DFT results

* La2Pd6Cu (C2/m): r²SCAN reflectance (450 nm) 48 %, reflectance (550 nm) 50 %, reflectance (633 nm) 51 %, reflectance (650 nm) 51 %
* Ca₃Zn₃Ga (C2/m): r²SCAN reflectance (450 nm) 53 %, reflectance (550 nm) 60 %, reflectance (633 nm) 65 %, reflectance (650 nm) 66 %
* Ba3Pd3In (Cmcm): r²SCAN reflectance (450 nm) 42 %, reflectance (550 nm) 45 %, reflectance (633 nm) 48 %, reflectance (650 nm) 49 %
* Hf4AlGeC2 (P-6m2): r²SCAN reflectance (450 nm) 42 %, reflectance (550 nm) 45 %, reflectance (633 nm) 54 %, reflectance (650 nm) 56 %
* Y₆PtSe₃S₂ (C2/m): r²SCAN reflectance (450 nm) 18 %, reflectance (550 nm) 34 %, reflectance (633 nm) 48 %, reflectance (650 nm) 49 %
* CaRh2Bi2 (P21/m): r²SCAN reflectance (450 nm) 38 %, reflectance (550 nm) 50 %, reflectance (633 nm) 57 %, reflectance (650 nm) 58 %
* URh₂B₂C (I4/mmm): r²SCAN reflectance (450 nm) 53 %, reflectance (550 nm) 56 %, reflectance (633 nm) 56 %, reflectance (650 nm) 57 %
* YScS2 (R3m): r²SCAN reflectance (450 nm) 20 %, reflectance (550 nm) 50 %, reflectance (633 nm) 63 %, reflectance (650 nm) 65 %
* Y₃Pt₃Al (Cmcm): r²SCAN reflectance (450 nm) 43 %, reflectance (550 nm) 57 %, reflectance (633 nm) 58 %, reflectance (650 nm) 58 %
* SrCa₃Zn₈ (P3m1): r²SCAN reflectance (450 nm) 68 %, reflectance (550 nm) 68 %, reflectance (633 nm) 69 %, reflectance (650 nm) 69 %
* Zr₃Ag₂ (I4/mmm): r²SCAN reflectance (450 nm) 52 %, reflectance (550 nm) 57 %, reflectance (633 nm) 55 %, reflectance (650 nm) 56 %
* SrTaO₃ (Pnma): r²SCAN reflectance (450 nm) 6 %, reflectance (550 nm) 16 %, reflectance (633 nm) 81 %, reflectance (650 nm) 84 %
* Cs₂Ag₂Cl₅ (P4/mmm): r²SCAN+rVV10 reflectance (450 nm) 4 %, reflectance (550 nm) 5 %, reflectance (633 nm) 9 %, reflectance (650 nm) 9 %
* LaY2Pt2AgIn3 (Amm2): r²SCAN reflectance (450 nm) 51 %, reflectance (550 nm) 50 %, reflectance (633 nm) 55 %, reflectance (650 nm) 57 %
* LaIrPd₂Al₄ (R3̄m): r²SCAN reflectance (450 nm) 44 %, reflectance (550 nm) 51 %, reflectance (633 nm) 51 %, reflectance (650 nm) 52 %
* IrPtSb₄ (P2₁/c): r²SCAN reflectance (450 nm) 55 %, reflectance (550 nm) 54 %, reflectance (633 nm) 50 %, reflectance (650 nm) 50 %
* Ti4Mo5 (C2/m): r²SCAN reflectance (450 nm) 56 %, reflectance (550 nm) 57 %, reflectance (633 nm) 60 %, reflectance (650 nm) 60 %
* BaRhAl4Si2 (P4/mmm): r²SCAN reflectance (450 nm) 49 %, reflectance (550 nm) 50 %, reflectance (633 nm) 51 %, reflectance (650 nm) 50 %
* CaNiCuGa₂ (I4̄m2): r²SCAN reflectance (450 nm) 56 %, reflectance (550 nm) 58 %, reflectance (633 nm) 51 %, reflectance (650 nm) 52 %
* KV₃Sb₅ (P6/mmm): r²SCAN+rVV10 reflectance (450 nm) 40 %, reflectance (550 nm) 40 %, reflectance (633 nm) 43 %, reflectance (650 nm) 43 %
* HoPo (Fm-3m): r²SCAN+rVV10 reflectance (450 nm) 21 %, reflectance (550 nm) 21 %, reflectance (633 nm) 40 %, reflectance (650 nm) 43 %
* VRu₄Ga₃ (I4/mmm): r²SCAN reflectance (450 nm) 57 %, reflectance (550 nm) 57 %, reflectance (633 nm) 55 %, reflectance (650 nm) 53 %
* Zr₄NiPd (P4/mcc): r²SCAN reflectance (450 nm) 53 %, reflectance (550 nm) 59 %, reflectance (633 nm) 64 %, reflectance (650 nm) 64 %
* BaGeP (P2₁/m): r²SCAN+rVV10 reflectance (450 nm) 24 %, reflectance (550 nm) 31 %, reflectance (633 nm) 29 %, reflectance (650 nm) 29 %